Simulation summary

| Compound | Symmetry | Method | Remark | Result |
|---|---|---|---|---|
| Ta-Cd compound Ta₈Cd | I4/mmm | PBEsol | - | unit cell volume (18 atoms) 322.1 Å³ |
| potassium zinc telluride K₂ZnTe₂ | Ibam | r2SCAN+rVV10 | - | unit cell volume (Z = 4) 694.4 Å³; volume per atom 34.72 Å³ |
| Ni12Ge3Se2 | I-4m2 | r2SCAN+rVV10 | - | unit cell volume 414.1 Å³; number of atoms in the cell 34 |
| Ge₈Te₇S | R3m | r2SCAN+rVV10 | - | unit cell volume (hexagonal axes) 1274 Å³; number of formula units Z 3 |
| α-NiS | P63/mmc | r2SCAN | - | unit cell volume 56.16 Å³; number of formula units Z 2; volume per atom 14.04 Å³ |
| C₃H₃N₇S₃ | P1̄ | rVV10 | - | unit cell volume 429.9 Å³; number of formula units Z 2 |
| Fe-Cu-Al compound FeCu₄Al₅ | C2/m | EAM (force field) | doubtful: it relaxed to a cell whose proportions differ from the given one's by over 8% | unit cell volume 305.1 Å³; number of atoms in the cell 20 |
| Cs3La2PuS6 | C2/m | r2SCAN+rVV10 | - | unit cell volume 758.2 Å³; number of atoms in the cell 24 |
| molybdenum vanadium silicide MoVSi | P4/nmm | r2SCAN | - | unit cell volume 82.72 Å³; number of atoms in the cell 6 |
| Pt-Cu compound Pt₂Cu₃ | I4/mmm | r2SCAN | - | unit cell volume 131.0 Å³; number of formula units Z 2 |
| AgInSn | Cm | PBEsol | - | unit cell volume (6 atoms) 135.1 Å³ |
| magnesium lead tin sulfide MgPb₂SnS₄ | P2/m | HSE06 | - | unit cell volume (Z = 1) 191.4 Å³ |